{"formula": "NbWC2", "sg": "P-6m2", "xc": "GGA-PBEsol", "V/N [Å³ per atom]": 10.8}
{"formula": "hexagonal antimony(III) iodide (SbI₃)", "sg": "No. 194", "xc": "r2SCAN+D4", "conduction-band effective mass [m0]": 1.30}
{"formula": "monoclinic Na₂PdO₃", "sg": "No. 12", "xc": "r2SCAN, of the electrons alone, at long wavelengths", "refraction index": 2.360, "linear birefringence": 0.629}
{"formula": "ScInN2", "sg": "R-3m", "xc": "r2SCAN meta-GGA", "hole conductivity effective mass (directional harmonic mean) [m0]": 0.423}